DFT results

When Cd3S2Se (Cmc21) is calculated with DFT-PBEsol (remark: doubtful), the static permittivity is 10.1.
When La2ScCrS6 (P21/c) is calculated with r²SCAN and PBEsol+U, the static permittivity is 22.0.